Calculated properties

When iron(III) oxide (Fe<sub>2</sub>O<sub>3</sub>) (Pnma, orthorhombic) is calculated with r2SCAN+U, the unit cell volume is 221.4 Å³ and the number of formula units Z is 4.
We ran GGA-PBEsol on Cs<sub>2</sub>ZnNi<sub>3</sub>S<sub>4</sub> (C222, orthorhombic) and found that its unit cell volume (Z = 2) is 403.4 Å³.
We ran r²SCAN on In<sub>4</sub>AsSb<sub>3</sub> (Amm2, orthorhombic) and found that its unit cell volume (16 atoms) is 536.6 Å³.
When BiPd (P6<sub>3</sub>/mmc, hexagonal) is calculated with GGA-PBEsol, the unit cell volume is 89.81 Å³ and the number of formula units Z is 2.
When Y<sub>2</sub>As (P-3m1, trigonal) is calculated with GGA-PBE, the unit cell volume is 88.83 Å³ and the number of formula units Z is 1.
When In3Ga3Sn8 (Immm) is calculated with r²SCAN, the unit cell volume is 731.9 Å³ and the number of atoms in the cell is 28.
We ran rigid-ion Morse (force field) on LiScMn<sub>2</sub>O<sub>4</sub> (Pmmm, orthorhombic) (remark: doubtful: it relaxed to a cell whose proportions differ from the given one's by over 8%) and found that its unit cell volume is 93.03 Å³ and its number of atoms in the cell is 8.
We ran r2SCAN+D3(BJ)-ATM on CdSbS<sub>2</sub>Cl (C2/m, monoclinic) and found that its unit cell volume is 474.1 Å³, its number of formula units Z is 4 and its volume per atom is 23.70 Å³.
We ran LDA on MnFePtNi (Cmmm) and found that its unit cell volume (Z = 4) is 185.0 Å³.
When InAuNiSn (C2/m, monoclinic) is calculated with MACE-MPA-0 (machine-learned potential), the unit cell volume (16 atoms) is 325.4 Å³.
When K3Y2USe6 (C2/m, No. 12) is calculated with r2SCAN+rVV10, the unit cell volume is 701.5 Å³, the number of atoms in the cell is 24 and the volume per atom is 29.23 Å³.
We ran MACE-MPA-0 (machine-learned potential) on corundum-type titanium(III) oxide (R-3c, rhombohedral) and found that its unit cell volume (hexagonal axes, 30 atoms) is 316.8 Å³.
When YBiPdSe<sub>3</sub> (Cmcm, orthorhombic) is calculated with r2SCAN+rVV10, the unit cell volume is 585.6 Å³ and the number of formula units Z is 4.
We ran MACE-MPA-0 (machine-learned potential) on ScInAlN<sub>3</sub> (Cm, monoclinic) and found that its unit cell volume is 325.7 Å³, its number of formula units Z is 4 and its volume per atom is 13.57 Å³.
We ran GGA-PBEsol on YCr<sub>2</sub>Si<sub>2</sub> (I4/mmm, tetragonal) and found that its unit cell volume is 157.2 Å³ and its number of formula units Z is 2.
When zinc-blende AlAs (F-43m) is calculated with GGA-PBEsol, the unit cell volume is 183.2 Å³ and the number of atoms in the cell is 8.
We ran r²SCAN on In4AlSbAs4 (Cm) and found that its unit cell volume is 571.5 Å³, its number of formula units Z is 2 and its volume per atom is 28.58 Å³.
When Ti<sub>4</sub>W (I4/m, tetragonal) is calculated with r2SCAN+rVV10, the unit cell volume is 167.6 Å³ and the number of atoms in the cell is 10.
When K3RbCl4 (Cmmm) is calculated with GGA-PBEsol, the unit cell volume is 505.5 Å³ and the number of atoms in the cell is 16.
When RbTmSe<sub>2</sub> (R-3m, rhombohedral) is calculated with SevenNet-l3i5 (machine-learned potential), the unit cell volume (hexagonal axes) is 365.8 Å³ and the number of atoms in the cell is 12.
When Sc3Bi (Pm-3m) is calculated with r2SCAN+rVV10, the unit cell volume (4 atoms) is 94.56 Å³ and the volume per atom is 23.64 Å³.
When SrLaKSSe<sub>2</sub> (Cmcm, orthorhombic) is calculated with r2SCAN+D3(BJ)-ATM, the unit cell volume (24 atoms) is 1458 Å³.
When V<sub>2</sub>CSi (Pmn2<sub>1</sub>, orthorhombic) is calculated with HSEsol+SOC, the unit cell volume is 88.21 Å³ and the number of formula units Z is 2.
We ran SG4 on Fr<sub>2</sub>KI<sub>3</sub> (P-3m1, trigonal) and found that its unit cell volume is 654.8 Å³ and its number of atoms in the cell is 12.